Within r²SCAN, VMnIrZn (F-43m) is found to have a states at the Fermi level of 0.68 per eV per atom.

Within r²SCAN, tetragonal La2MgAl2 (P4/mbm, no. 127) is found to have a width of hyperbolic range of 0.00 eV and a mean interband ε2 from 800 to 2500 nm of 34.